Zn3Ga2Cr12S24 (I-4m2) by r2SCAN meta-GGA → principal EFG component V_zz at the Ga site -2.77 ×10²¹ V/m², asymmetry parameter of the electric field gradient at Ga 0.80, absolute value of eQV_zz/h at the gallium nucleus 11.4 MHz, highest Ga NQR frequency 6.30 MHz
NaBa3NbS6 (R-3c) by r2SCAN+rVV10 → principal EFG component V_zz at the S site 2.30 ×10²¹ V/m², asymmetry parameter of the electric field gradient at S 0.41, absolute value of eQV_zz/h at the sulfur nucleus 3.86 MHz, highest S NQR frequency 1.98 MHz
orthorhombic Ca2 Ge1 Pt2 (Fdd2, No. 43) by r2SCAN meta-GGA → principal EFG component V_zz at the Ca site 3.07 ×10²¹ V/m², asymmetry parameter of the electric field gradient at Ca 0.96, absolute value of eQV_zz/h at the calcium nucleus 3.03 MHz, highest Ca NQR frequency 0.584 MHz, principal EFG component V_zz at the Ge site -4.07 ×10²¹ V/m², asymmetry parameter of the electric field gradient at Ge 0.45
hexagonal Al3 Cu1 V2 (P6₃/mmc, No. 194) by r2SCAN meta-GGA → principal EFG component V_zz at the V site -2.70 ×10²¹ V/m², asymmetry parameter of the electric field gradient at V 0.00, absolute value of eQV_zz/h at the vanadium nucleus 3.39 MHz, highest V NQR frequency 0.726 MHz, principal EFG component V_zz at the Cu site 1.58 ×10²¹ V/m², asymmetry parameter of the electric field gradient at Cu 0.00
monoclinic Ga2 Pd1 Pt2 (C2/m, No. 12) by r2SCAN meta-GGA → principal EFG component V_zz at the Pd site 4.66 ×10²¹ V/m², absolute value of eQV_zz/h at the palladium nucleus 74.4 MHz, highest Pd NQR frequency 22.2 MHz, principal EFG component V_zz at the Ga site -4.59 ×10²¹ V/m², asymmetry parameter of the electric field gradient at Ga 0.82
monoclinic C₁₇H₁₄AgClN₂O₅ (P2₁/m, No. 11) by r2SCAN+rVV10 → principal EFG component V_zz at the Cl site 0.30 ×10²¹ V/m², asymmetry parameter of the electric field gradient at Cl 0.56, absolute value of eQV_zz/h at the chlorine nucleus 0.590 MHz, highest Cl NQR frequency 0.310 MHz
ScPd2Si2 (I4/mmm) by r2SCAN meta-GGA → principal EFG component V_zz at the Sc site 0.60 ×10²¹ V/m², asymmetry parameter of the electric field gradient at Sc 0.00, absolute value of eQV_zz/h at the scandium nucleus 3.20 MHz, highest Sc NQR frequency 0.686 MHz, principal EFG component V_zz at the Pd site 1.62 ×10²¹ V/m², asymmetry parameter of the electric field gradient at Pd 0.00
ScTi2O5 (Cc) by r2SCAN+U → principal EFG component V_zz at the Sc site -2.60 ×10²¹ V/m², asymmetry parameter of the electric field gradient at Sc 0.45, absolute value of eQV_zz/h at the scandium nucleus 13.8 MHz, highest Sc NQR frequency 2.90 MHz
tetragonal Al1 Mo1 Ni6 (P4/mmm, No. 123) by r2SCAN meta-GGA → principal EFG component V_zz at the Mo site 3.96 ×10²¹ V/m², asymmetry parameter of the electric field gradient at Mo 0.00, absolute value of eQV_zz/h at the molybdenum nucleus 2.10 MHz, highest Mo NQR frequency 0.631 MHz, principal EFG component V_zz at the Al site 0.05 ×10²¹ V/m², asymmetry parameter of the electric field gradient at Al 0.00
tetragonal N2 Na1 V1 (I4̄2d, No. 122) by r2SCAN meta-GGA → principal EFG component V_zz at the Na site 1.11 ×10²¹ V/m², asymmetry parameter of the electric field gradient at Na 0.00, absolute value of eQV_zz/h at the sodium nucleus 2.79 MHz, highest Na NQR frequency 1.39 MHz, principal EFG component V_zz at the V site -0.07 ×10²¹ V/m², asymmetry parameter of the electric field gradient at V 0.00
orthorhombic Cs1 La1 Te3 Zn1 (Cmcm, No. 63) by r2SCAN+rVV10 → principal EFG component V_zz at the Cs site 1.77 ×10²¹ V/m², asymmetry parameter of the electric field gradient at Cs 0.89, absolute value of eQV_zz/h at the cesium nucleus 0.147 MHz, highest Cs NQR frequency 0.029 MHz, principal EFG component V_zz at the La site 3.47 ×10²¹ V/m², asymmetry parameter of the electric field gradient at La 0.09
orthorhombic Mg3 Mn1 O4 (Pmmm, No. 47) by r2SCAN+U → principal EFG component V_zz at the Mn site -1.69 ×10²¹ V/m², asymmetry parameter of the electric field gradient at Mn 0.86, absolute value of eQV_zz/h at the manganese nucleus 13.5 MHz, highest Mn NQR frequency 3.64 MHz